Computed values

With r2SCAN0, we obtain for monoclinic lithium aluminum hexafluoride in P2<sub>1</sub>/c a cell volume V (Z = 2) of 177.8 Å³.